DFT results

compound, symmetry, case, functional, result, measured
orthorhombic SnGeSi2O8, Cmm2, -, DFT (PBEsol), formation energy -2.22 eV/atom, -
γ′-Co3Ta, -, -, r2SCAN meta-GGA, average on-site IFC (Ta) 201 N/m; average on-site IFC (Co) 164 N/m, -
tetragonal Sn2Nb5Ge, I4/mcm, -, r2SCAN meta-GGA, Nb 4d PDOS per atom integrated over occupied states 4.3; normalized first moment of the occupied Nb 4d projected density of states about EF -2.21 eV; Sn 5s PDOS per atom integrated over occupied states 1.2; normalized first moment of the occupied Sn 5s projected density of states about EF -8.49 eV; Sn 5p PDOS per atom integrated over occupied states 2.8; normalized first moment of the occupied Sn 5p projected density of states about EF -3.39 eV, -
orthorhombic GaYSi, Imma, -, r2SCAN meta-GGA, Vzz(Si) 2.30 ×10²¹ V/m²; asymmetry parameter η of the Si EFG tensor 0.41, -
hexagonal ordered Li3As0.5Sb0.5(11-20), P-6m2, film thickness 9.0 Å, r2SCAN meta-GGA, surface energy per unit area 0.59 J/m2, -
monoclinic BiAgCaSe3, P2_1/m, -, r2SCAN+rVV10, first-neighbor distance r(Ag–Se) 2.71 Å; first-neighbor distance r(Bi–Se) 2.88 Å; first-neighbor distance r(Ca–Se) 3.04 Å, -
HfFe4Pt, F-43m, spins parallel, DFT-LDA, mean density of states in a window of roughly ±0.2 eV centred on EF 0.949 states/eV per atom; spin polarisation in the vicinity of the Fermi level -22.83 %; maximum site-projected spin moment 1.890 μ_B, -
Sc4Ni2Rh, R-3m, -, r2SCAN meta-GGA, CIELAB lightness 72; CIELAB red-green coordinate a* 1; b* value 4; C* value in CIELAB color space 4, -
monoclinic CrBaO4, P2_1/c, -, r2SCAN meta-GGA, band gap pressure coefficient -4.0 meV/GPa; calculated change in band gap per unit volumetric strain 0.21 eV; calculated change in the smallest direct energy gap per unit volumetric strain 0.00 eV; B 52.3 GPa, CrBaO4 (Pnma): bulk modulus = 53 GPa
monoclinic SnHgCu2STe3, Cm, at 1.5 GPa, SG4, mean density of states in a window of roughly ±0.2 eV centred on EF 0.072 states/eV per atom, -
Bi2TiO5, Cmc21, -, "HSE06 with spin-orbit coupling where it matters, at 300 K", "m*_DOS,e (HSE06) 0.66 m_0", -
monoclinic EuBS3O12, C2/c, -, r2SCAN meta-GGA, band gap pressure coefficient 62.8 meV/GPa; calculated change in band gap per unit volumetric strain -3.04 eV; calculated change in the smallest direct energy gap per unit volumetric strain -3.03 eV; fractional change in magnetic moment per fractional change in volume 0.19; B 48.4 GPa, -